First-principles data

## TiPt2Zn2 in Cmmm
r2SCAN results
ΔH_f: -0.66 eV/atom

## B2 YAu in Pm-3m, No. 221
r2SCAN results
ΔH_f: -0.92 eV/atom

## Hf3Ni12Sn intermetallic in P4/mmm, No. 123
r2SCAN results
ΔH_f: -0.40 eV/atom

## Zr5GeSb3 in P6_3/mcm, No. 193
r2SCAN results
ΔH_f: -0.89 eV/atom

## Cs2SrP2O7 in C2/c, No. 15
r2SCAN results
ΔH_f: -2.72 eV/atom

## AgCuZnGeSe4 in I-4, No. 82
PBEsol results
ΔH_f: -0.30 eV/atom

## rubidium cerium cadmium selenide (RbCeCdSe3) in Cmcm, No. 63
r2SCAN+rVV10 results
ΔH_f: -1.58 eV/atom

## sodium cadmium uranium oxide (Na3Cd2UO6) in C2/m, No. 12
r2SCAN+U results
ΔH_f: -2.21 eV/atom